DFT results

CaMg4Au5 (P4/mmm) / r2SCAN / absorption cross section per particle volume (C_abs/V) for a small sphere immersed in water, 400 to 700 nm 12 μm²/μm³ / absorption cross section per particle volume (C_abs/V) for a small sphere immersed in water, 700 to 1350 nm 2.5 μm²/μm³
Sn2Pd4Ca3P2 (P-3m1) / r2SCAN / absorption cross section per particle volume (C_abs/V) for a small sphere immersed in water, 400 to 700 nm 13 μm²/μm³ / absorption cross section per particle volume (C_abs/V) for a small sphere immersed in water, 700 to 1350 nm 9.1 μm²/μm³